Simulation summary

formula, symmetry, method, result
Mn-Rh-Ir compound MnRhIr, P4/mmm, r2SCAN, unit cell volume (Z = 4) 163.7 Å³
zinc chromium fluoride (ZnCr2F12), R-3, r2SCAN+U, "unit cell volume (hexagonal axes, Z = 3) 559.8 Å³; volume per atom 12.44 Å³"
potassium manganese iron telluride (KMnFeTe3), Cmcm, r2SCAN, cell volume V (Z = 4) 724.3 Å³; volume per atom 30.18 Å³
Ba-Zn-Ga compound BaZnGa3, I-4m2, r2SCAN, unit cell volume (Z = 2) 220.4 Å³
Pt5AgSi, P4/mmm, HSE06, cell volume (7 atoms) 108.9 Å³; volume per atom 15.56 Å³
Ti-Al compound TiAl4, Immm, PBE, unit-cell volume (Z = 2) 164.4 Å³; volume per atom 16.44 Å³
Y-Lu-Sc-Pd compound YLu2Sc3Pd6, Immm, HSE06, cell volume (24 atoms) 466.0 Å³
Ta-Sn compound Ta5Sn, Cmmm, HSE06, conventional cell volume 221.4 Å³; number of atoms in the cell 12